tetragonal NiPtCo2Cu2 [P4/mmm], under biaxial strain of +1% in the (001) plane, other dimensions fixed | r²SCAN | average distance from each atom to its closest neighbor 2.526 Å | smallest first-neighbour distance of cobalt 2.548 Å | maximum distance from Co to its first-shell neighbors 2.659 Å
trigonal Sc3GaN3As [P3m1], at the lattice parameters of GaIn3N3As | r²SCAN | average distance from each atom to its closest neighbor 2.160 Å | avg. 1NN shell distance (Sc site) 2.166 Å